Ga2GeTe in I-42d by r2SCAN, harmonic => upper bound over lower bound of the lowest forbidden phonon frequency range (DFT-r2SCAN, 1 if there is none) 1, r2SCAN zero-point vibrational energy 28.1 meV/atom, harmonic vibrational entropy at 298 K from r2SCAN 148.8 J/(mol K)